{"compound": "Sr3Ir4Sb4", "space_group": "I-43m", "method": "DFT-PBE", "atomic volume [A^3/atom]": 25}
{"compound": "Ag2ZnI4", "space_group": "Pmn21", "method": "DFT (r2SCAN)", "atomic volume [A^3/atom]": 37}